With r²SCAN+U, we obtain for CoMn$_{5}$P$_{6}$O$_{24}$ (P1) a G of 45.8 GPa, an E-modulus of 124 GPa, a Poisson's ratio σ of 0.35, a calculated density of 3.50 g/cc, a bulk modulus (K) of 138 GPa and an elastic anisotropy index Aᵁ of 1.6.
Calculations on NbCuSi (niobium copper silicide) (I4/mmm) with r²SCAN yield a G of 110 GPa, an E-modulus of 277 GPa, a Poisson's ratio σ of 0.26, a calculated density of 7.32 g/cc, a bulk modulus (K) of 194 GPa and an elastic anisotropy index Aᵁ of 0.30.
With r²SCAN, we obtain for Al$_{2}$Fe$_{2}$Mn$_{2}$CrW (P$\bar{4}$m2) a G of 59.3 GPa, an E-modulus of 153 GPa, a Poisson's ratio σ of 0.29, a calculated density of 7.83 g/cc, a bulk modulus (K) of 123 GPa and an elastic anisotropy index Aᵁ of 2.7.
Calculations on RuPtAl2 (P4/mmm) with r²SCAN yield a G of 124 GPa, an E-modulus of 313 GPa, a Poisson's ratio σ of 0.26, a calculated density of 10.7 g/cc, a bulk modulus (K) of 221 GPa and an elastic anisotropy index Aᵁ of 0.07.
With r²SCAN, we obtain for Sc4PdGa3 (P4/mmm) a G of 41.0 GPa, an E-modulus of 107 GPa, a Poisson's ratio σ of 0.31, a calculated density of 5.57 g/cc, a bulk modulus (K) of 91.7 GPa and an elastic anisotropy index Aᵁ of 1.8.
With r²SCAN, we obtain for θ-dinickel silicide (P6$_{3}$/mmc) a G of 68 GPa and an E-modulus of 186 GPa. In experiments on Ni2Si (Pnma), the Young's modulus is 160.88 GPa.
Calculations on CsCu2VTe4 (C2) with r²SCAN+rVV10 yield a G of 12 GPa and an E-modulus of 31 GPa.
With r²SCAN, we obtain for the La-Zn-Al compound LaZnAl (Imm2) a G of 42.2 GPa, an E-modulus of 101 GPa, a Poisson's ratio σ of 0.20, a calculated density of 5.57 g/cc, a bulk modulus (K) of 55.6 GPa and an elastic anisotropy index Aᵁ of 0.47.
Calculations on gallium(II) chloride (Pnna) with r²SCAN+rVV10 yield a G of 7.4 GPa, an E-modulus of 19.3 GPa, a Poisson's ratio σ of 0.31, a calculated density of 2.96 g/cc, a bulk modulus (K) of 16.5 GPa and an elastic anisotropy index Aᵁ of 0.75. In the lab, it shows a density of 2.74 g/cm³ (orthorhombic, 298 K).
With r²SCAN, we obtain for Y$_{3}$Pt$_{2}$Ge$_{3}$ (yttrium platinum germanide) (Cmcm) a G of 62.6 GPa, an E-modulus of 158 GPa, a Poisson's ratio σ of 0.26, a calculated density of 8.90 g/cc, a bulk modulus (K) of 109 GPa and an elastic anisotropy index Aᵁ of 0.03.
Calculations on Ni$_{7}$UO$_{16}$B$_{4}$ (Pnnm) with r²SCAN+U yield a G of 85.8 GPa, an E-modulus of 222 GPa, a Poisson's ratio σ of 0.29, a calculated density of 5.89 g/cc, a bulk modulus (K) of 178 GPa and an elastic anisotropy index Aᵁ of 0.10.
With r²SCAN+rVV10, we obtain for CsCd$_{4}$As$_{3}$ (cesium cadmium arsenide) (P4/mmm) a G of 18.3 GPa, an E-modulus of 46.4 GPa, a Poisson's ratio σ of 0.27, a calculated density of 6.14 g/cc, a bulk modulus (K) of 32.0 GPa and an elastic anisotropy index Aᵁ of 0.53.
With r²SCAN, we obtain for the Ti-Ni compound Ti$_{6}$Ni$_{7}$ (I4/mmm) a G of 51 GPa and an E-modulus of 139 GPa.
With r²SCAN, we obtain for Hf2NbSn (P4/mmm) a G of 54.9 GPa, an E-modulus of 144 GPa, a Poisson's ratio σ of 0.31, a calculated density of 11.4 g/cc, a bulk modulus (K) of 126 GPa and an elastic anisotropy index Aᵁ of 1.0.
With r²SCAN, we obtain for CaNi$_{5}$H$_{7}$ (calcium nickel hydride) (P6$_{3}$mc) a G of 36 GPa and an E-modulus of 97 GPa.
Calculations on plutonium trichloride (P6$_{3}$/m) with r²SCAN yield a G of 20.3 GPa, an E-modulus of 52.0 GPa, a Poisson's ratio σ of 0.28, a calculated density of 5.71 g/cc, a bulk modulus (K) of 38.1 GPa and an elastic anisotropy index Aᵁ of 0.54. Experimentally, PuCl3 (P63/m) has a density of 5.71 g/cm³ (hexagonal, 298 K).
Calculations on Ba4GeP4 (P-43n) with r²SCAN yield a G of 23 GPa and an E-modulus of 58 GPa.
With r²SCAN, we obtain for BaMg$_{2}$InGe (barium magnesium indium germanide) (I4mm) a G of 32.9 GPa, an E-modulus of 78.6 GPa, a Poisson's ratio σ of 0.19, a calculated density of 4.57 g/cc, a bulk modulus (K) of 42.6 GPa and an elastic anisotropy index Aᵁ of 0.25.
With r²SCAN, we obtain for RhRuLa$_{2}$P$_{2}$O$_{2}$ (P$\bar{4}$m2) a G of 61.5 GPa, an E-modulus of 157 GPa, a Poisson's ratio σ of 0.28, a calculated density of 6.89 g/cc, a bulk modulus (K) of 111 GPa and an elastic anisotropy index Aᵁ of 0.91.
With r²SCAN+U, we obtain for HoMn$_{2}$O$_{5}$ (holmium manganese oxide) (Pbam) a G of 92.8 GPa, an E-modulus of 238 GPa, a Poisson's ratio σ of 0.28, a calculated density of 6.80 g/cc, a bulk modulus (K) of 173 GPa and an elastic anisotropy index Aᵁ of 0.36. Measurements on it find a density of 6.69 g/cm³ (X-ray).
Calculations on Rb$_{2}$BaCr$_{2}$O$_{8}$ (rubidium barium chromium oxide) (R$\bar{3}$m) with r²SCAN+rVV10 yield a G of 20 GPa and an E-modulus of 53 GPa.
Calculations on Ba$_{4}$GaTaO$_{8}$ (barium gallium tantalum oxide) (Cmmm) with r²SCAN yield a G of 50 GPa and an E-modulus of 130 GPa.
With r²SCAN, we obtain for MnFeAs (manganese iron arsenide) (P$\bar{6}$2m) a G of 47.7 GPa, an E-modulus of 120 GPa, a Poisson's ratio σ of 0.26, a calculated density of 7.26 g/cc, a bulk modulus (K) of 83.9 GPa and an elastic anisotropy index Aᵁ of 0.04.
Calculations on Mg3CdS4 (P-43m) with r²SCAN yield a G of 20.0 GPa, an E-modulus of 54.0 GPa, a Poisson's ratio σ of 0.35, a calculated density of 2.79 g/cc, a bulk modulus (K) of 59.8 GPa and an elastic anisotropy index Aᵁ of 1.3.